Calculated properties

α-quartz GeO2 in P3121 was studied in rigid-ion Morse (force field), where its cell volume V equals 149.6 Å³ and its number of formula units Z equals 3.
Within DFT-PBEsol, ZnZr₄In₅ in P4/mmm, no. 123 is found to have a unit cell volume of 208.8 Å³ and a number of atoms in the cell of 10.
Within r2SCAN+rVV10, BaYCuSe₃ in Cmcm, no. 63 is found to have a unit cell volume of 611.0 Å³ and a number of atoms in the cell of 24.
TaPd₇ in Fm3̄m, no. 225 was studied in PET-MAD-S 1.6 (machine-learned potential), where its volume of the conventional unit cell equals 484.8 Å³ and its number of atoms in the cell equals 32.
Pb₄SnS₅ in I4/mmm, no. 139 was studied in HSEsol, where its cell volume (20 atoms) equals 506.1 Å³.
Within DFT-r2SCAN, Pt₄SO₃ in I4̄2m, no. 121 is found to have a volume of the unit cell of 227.7 Å³ and a number of atoms in the cell of 16.
Within AM05, Sc₃Ni₂Zn in P4/mmm, no. 123 is found to have a unit cell volume (6 atoms) of 97.28 Å³.
In7Ga3 in P-1 was studied in DFT-r2SCAN, where its unit cell volume equals 246.4 Å³, its number of atoms in the cell equals 10 and its volume per atom equals 24.64 Å³.
Within rev-vdW-DF2, Pd₅InSe₂ in I4/mmm, no. 139 is found to have a unit-cell volume (16 atoms) of 293.0 Å³.
Within DFT-PBE, Lu3V3Sb4 in I-43d is found to have a cell volume V (40 atoms) of 1003 Å³ and a volume per atom of 25.08 Å³.
Within DFT (LDA), BeZnSeTe in R3m, no. 160 is found to have a unit-cell volume (hexagonal axes) of 256.9 Å³, a number of atoms in the cell of 12 and a volume per atom of 21.41 Å³.
Within r2SCAN+U, NiMn2(BO3)2 in Pnn2 is found to have a volume of the unit cell of 219.6 Å³ and a number of formula units Z of 2.